Calculated properties

According to a learned potential, Reuss's bound at 300 K, on a structure that the potential relaxed and DFT didn't, YGe in Pnma, no. 62 has a MLFF Reuss bound on the bulk modulus at T = 300 K of 72.5 GPa.
At the a learned potential, Reuss's bound at 300 K, on a structure that the potential relaxed and DFT didn't level, TbHg3 in P63/mmc, no. 194 shows a MLFF Reuss bound on the bulk modulus at T = 300 K of 70.7 GPa.
At the a learned potential, Reuss's bound at 300 K, on a structure that the potential relaxed and DFT didn't level, PrRh2Hg2Tl5 in Amm2, no. 38 shows a MLFF Reuss bound on the bulk modulus at T = 300 K of 67.5 GPa.
According to a learned potential, Reuss's bound at 300 K, on a structure that the potential relaxed and DFT didn't, Zr5NiPb3 in P63/mcm, no. 193 has a MLFF Reuss bound on the bulk modulus at T = 300 K of 110.3 GPa.
According to a learned potential, Reuss's bound at 300 K, on a structure that the potential relaxed and DFT didn't, Tm4PdCuHg2 in P4/mmm, no. 123 has a MLFF Reuss bound on the bulk modulus at T = 300 K of 78.6 GPa.
According to a learned potential, Reuss's bound at 300 K, on a structure that the potential relaxed and DFT didn't, Ca2MgNi3N3 in P-62m, no. 189 has a MLFF Reuss bound on the bulk modulus at T = 300 K of 77.8 GPa.
According to a learned potential, Reuss's bound at 300 K, on a structure that the potential relaxed and DFT didn't, HoIn9 in Cmmm has a MLFF Reuss bound on the bulk modulus at T = 300 K of 43.6 GPa.
At the a learned potential, Reuss's bound at 300 K, on a structure that the potential relaxed and DFT didn't level, SnTa2O6 in C2/c, no. 15 shows a MLFF Reuss bound on the bulk modulus at T = 300 K of 119 GPa.